| Compound | Symmetry | System | Theory | Result | measured |
|---|---|---|---|---|---|
| B1 rubidium fluoride | - | - | PBEsol | G_VRH 14.44 GPa; modulus of elasticity (Hill average) 37.16 GPa; elastic constant C11 59.70 GPa; elastic constant C12 13.65 GPa; elastic constant C44 10.47 GPa; Voigt-Reuss-Hill Poisson ratio ν_VRH 0.286 | shear modulus = 13 GPa (rocksalt), Young's modulus = 33.35 GPa (NaCl structure, polycrystal, 298 K, Voigt-Reuss-Hill average of single-crystal constants, from single-crystal elastic constants), C11 = 57 GPa (rock salt, single crystal), C12 = 14.49 GPa (NaCl type, single crystal, 300 K, adiabatic), C44 = 9.25 GPa (NaCl structure, single crystal, 298 K, adiabatic, ultrasonic), Poisson's ratio = 0.299 (rock salt, 295 K, Hill average of single-crystal constants, ultrasonic pulse) |
| GdO(OH) | P4/nmm | - | r²SCAN | density 7.45 g/cm³; energy relative to the most stable decomposition products 135 meV/atom; cohesive energy 5.66 eV atom⁻¹ | - |
| corundum-type dititanium trioxide | No. 167 | - | r2SCAN+rVV10 | plasmonic FOM (−Re ε/Im ε) at 633 nm 0.51; R(633 nm) 57 %; reflectance difference between polarizations at 633 nm 1 points; T_vis (daylight, 10 nm thick film) 53 % | - |
| BaRuO₂N | No. 74 | - | r²SCAN | density 7.34 g/cm³; energy relative to the most stable decomposition products 189 meV/atom; cohesive energy 5.18 eV atom⁻¹; total density of states (TDOS) at EF 0.36 per eV per atom | - |
| Hf2BBi | R-3m | - | PBEsol | room-temperature resistivity 30.6 μΩ·cm | - |
| NaMgSb | No. 216 | - | r²SCAN | E_f -0.47 eV atom⁻¹ | - |
| strontium silicofluoride | No. 132 | - | r²SCAN | density 3.80 g/cm³; energy relative to the most stable decomposition products 31 meV/atom; cohesive energy 5.25 eV atom⁻¹ | - |
| BN | F-43m | +1% biaxial strain in the (111) plane | non-SCC DFTB (tight binding) | electron effective mass 0.53 m_e | - |